formula & symmetry & theory & isochoric heat capacity (50 K) [J/(mol K)] & isochoric heat capacity (100 K) [J/(mol K)] & isochoric heat capacity (200 K) [J/(mol K)] & isochoric heat capacity (298 K) [J/(mol K)] & isochoric heat capacity (600 K) [J/(mol K)] & isochoric heat capacity (1000 K) [J/(mol K)] \\
\hline
Y$_{2}$Fe$_{2}$Si$_{2}$C & C2/m, #12 & r2SCAN & 22.4 & 72.1 & 126.0 & 147.7 & 166.6 & 171.5 \\